Calculated properties

stolzite (lead tungstate) was studied in PET-OMat-S (machine-learned potential), where its volume of the unit cell equals 378.1 Å³ and its number of formula units Z equals 4. D022 NbAl3 in I4/mmm was studied in DFT (PBEsol), where its volume of the unit cell (8 atoms) equals 125.5 Å³ and its volume per atom equals 15.68 Å³.